{"formula": "Mg2ScNbO6", "sg": "R3", "case": "n-type carriers", "xc": "HSE06 + SOC", "maximum power factor divided by relaxation time at 300 K [×10¹⁰ W/(m K² s)]": 24, "maximum power factor divided by relaxation time at 600 K [×10¹⁰ W/(m K² s)]": 37, "maximum power factor divided by relaxation time at 900 K [×10¹⁰ W/(m K² s)]": 39}
{"formula": "Ag6GeSO8", "sg": "I41/amd", "xc": "PBEsol0", "remark": "doubtful", "computed largest Eg near the Fermi energy [eV]": 1.494}
{"formula": "ordered Sn0.5Ge0.5S", "sg": "Pmc2_1", "case": "T/K = 300", "xc": "r2SCAN+rVV10", "frequency below which phonons contribute 50% of κL in 100 nm grains [cm^-1]": 61, "frequency below which phonons contribute 90% of κL in 100 nm grains [cm^-1]": 125}
{"formula": "BaLa4FeCu4O13", "sg": "P4/m", "xc": "HSE06 hybrid DFT", "mean density of states in a window of roughly ±0.4 eV centred on EF [states/eV per atom]": 0.101, "DOS spin polarization near EF [%]": -0.73, "largest single-site spin moment (m_max) [μ_B]": 4.063}
{"formula": "Ra3MnTa2O9", "sg": "P-3m1", "xc": "HSE06 hybrid DFT", "computed smallest direct gap [eV]": 4.06, "computed band-gap energy (incl. SOC) [eV]": 3.90}
{"formula": "Mg2SnF6", "sg": "P-31m", "xc": "r2SCAN+U, scaled to measurement", "r2SCAN+U-derived photon energy of Mn(II) emission [eV]": 1.97}
{"formula": "Rb4PaU3S12", "sg": "Im-3m", "xc": "r2SCAN+rVV10", "net magnetization [μ_B/atom]": 0.00}
{"formula": "CsHg2PuBr8", "sg": "P-1", "xc": "r2SCAN+rVV10 shifted to the HSE06 gap", "photon energy hν at the 1 per micron onset of direct absorption [eV]": 3.46, "computed blueshift of the absorption onset from the bandgap [eV]": 0.64, "photon energy hν at the 10 per micron onset of direct absorption [eV]": 4.89, "absorption coefficient at 589 nm from direct transitions [per μm]": 0.00, "maximum theoretical PV efficiency for a 0.5-micrometer-thick absorber (direct absorption only) [%]": 2.2}
{"formula": "Pb2CGe", "sg": "P-4m2", "xc": "r2SCAN meta-GGA", "lowest zone-center optical phonon frequency (negative if imaginary) [cm^-1]": 25.69}
{"formula": "CdSnAs2(110) [I-42d]/AgInSe2(110) [I-42d] interface", "xc": "r2SCAN+rVV10 with HSE06 band edges", "remark": "not checked against measurements", "VBO (film − the substrate) [eV]": 0.54, "CBO (film − the substrate) [eV]": -0.16}
{"formula": "AgZnGaF6", "sg": "P-31c", "xc": "r2SCAN meta-GGA", "B/G": 3.38, "longitudinal wave speed cL [km/s]": 4.06, "shear wave velocity [km/s]": 1.87, "average sound speed v_avg [km/s]": 2.11, "Debye characteristic temperature [K]": 263, "minimum lattice contribution to the thermal conductivity [W/mK]": 0.76}
{"formula": "SmAuBi2", "sg": "P4/nmm", "xc": "r2SCAN+rVV10", "interband contribution to ε2 at 3 eV": 13, "interband contribution to ε2 at 5 eV": 6.3}
{"formula": "Ca2ZnN2", "sg": "I4/mmm", "case": "C on N's site", "xc": "r2SCAN with HSE06 band edges", "N_unpaired (q = +1)": 2, "N_unpaired (q = 0)": 1, "N_unpaired (q = -1)": 0.00}
{"formula": "Y3CuSnSe7", "sg": "P6_3", "case": "temperature: 900, bands: hse06, doping: 19", "xc": "Boltzmann transport with scattering in proportion to the density of states (r2SCAN's bands fitted to HSE06's, with spin-orbit coupling)", "thermopower at n = 10¹⁹ cm⁻³ and T = 900 K with a scattering rate proportional to the density of states [μV K⁻¹]": -379, "thermopower at 900 K for 10¹⁹ cm⁻³ hole doping with a scattering rate proportional to the density of states [μV K⁻¹]": 372}
{"formula": "ordered MgTe0.5Se0.5", "sg": "P3m1", "xc": "r2SCAN+rVV10", "formation energy relative to the convex hull [meV per atom]": 35, "atomisation energy per atom [eV/atom]": 3.43, "mass density [g/cm³]": 3.58, "spin-orbit-corrected formation energy per atom [eV/atom]": -1.211}
{"formula": "BaTaO3", "sg": "Pm-3m", "xc": "DFT (PBEsol)", "shear modulus [GPa]": 98, "E [GPa]": 253}
{"formula": "LiBeB14", "sg": "Imma", "xc": "r2SCAN meta-GGA", "interband contribution to ε2 at 3 eV": 1.7, "interband contribution to ε2 at 5 eV": 7.4}
{"formula": "AgAs15O40", "sg": "C2", "case": "start: HSE06", "xc": "GW (G₀W₀@HSE06)", "computed E_gap [eV]": 3.47}
{"formula": "ordered Ga0.4Al0.6P0.8As0.2", "sg": "Imm2", "case": "(010) facet, 7.8 Å thick", "xc": "rSCAN", "surface ionization potential [eV]": 5.80}
{"formula": "Ruddlesden-Popper K3Ni2F7", "case": "T/K = 300", "xc": "r2SCAN+U", "cubic anharmonic force as a percentage of the harmonic force at classical thermal displacements": 23, "percentage of the inverse lifetime of heat-carrying phonons due to four-phonon collisions": 18, "100 × κC/(κP + κC)": 14}
{"formula": "AgNi2VS4", "sg": "P-42m", "xc": "v2-sregTM", "DOS spin polarization near EF [%]": -82.41, "largest single-site spin moment (m_max) [μ_B]": 0.630}
{"formula": "Ba3O2Te", "sg": "Immm", "xc": "r2SCAN+rVV10", "volume [Å^3/atom]": 28.4}
{"formula": "Pd3Te4", "sg": "Fd-3m", "xc": "r2SCAN meta-GGA", "superconducting energy gap [meV]": 0.059, "London length λL [nm]": 65, "SC coherence length (ξ) [nm]": 1100, "γ (with electron-phonon mass enhancement) [mJ/(K² mol of formula units)]": 14, "total density of states at EF (spin up + spin down) [per eV per atom]": 0.60, "plasma frequency [eV]": 3.6}
{"formula": "Y2Bi2O", "sg": "C2/m", "xc": "r2SCAN+rVV10", "enthalpy of formation [eV/atom]": -1.86}